Computed values

compound	space group	method	result
Nb2CrCu	Fm-3m, cubic	r²SCAN	conventional cell volume (16 atoms) 238.5 Å³; volume per atom 14.90 Å³
HfSe5	Cmcm, orthorhombic	r²SCAN+rVV10	unit-cell volume (Z = 4) 623.5 Å³
Sc4GaSiN2	P-6m2, hexagonal	r²SCAN	cell volume (Z = 1) 123.0 Å³; volume per atom 15.38 Å³
AuScO	Pbam	r²SCAN+rVV10	cell volume 1068 Å³; number of atoms in the cell 72